DFT results

Task: estimate the rev-vdW-DF2 result for orthorhombic W₂MoReS₈ in Pmm2.
Answer: cell volume V (12 atoms) 214.3 Å³

Q: What does r²SCAN give for rhombohedral AgScO₂ in R3̄m?
A: The cell volume V (hexagonal axes) is 150.4 Å³ and the number of formula units Z is 3.

Task: estimate the MACE-MPA-0 (machine-learned potential) result for orthorhombic NbWPtCu in Pmm2.
Answer: cell volume V 60.63 Å³, number of atoms in the cell 4 and volume per atom 15.16 Å³

Task: estimate the rev-vdW-DF2 result for LiO2Br in Cmcm.
Answer: cell volume V 236.1 Å³ and number of formula units Z 4

Q: What does PBEsol give for Ca2WO5 in C2/c?
A: The cell volume V is 415.8 Å³, the number of atoms in the cell is 32 and the volume per atom is 13.00 Å³.

Task: estimate the r²SCAN result for Ba3Al2O6 in P-1.
Answer: cell volume V 198.3 Å³ and number of formula units Z 1

Q: What does LDA give for tetragonal Mg₄PbGe in P4/mmm?
A: The cell volume V (Z = 1) is 138.1 Å³.

Task: estimate the r²SCAN result for tetragonal HfVO₄ in I4₁/a.
Answer: cell volume V (Z = 4) 252.0 Å³ and volume per atom 10.50 Å³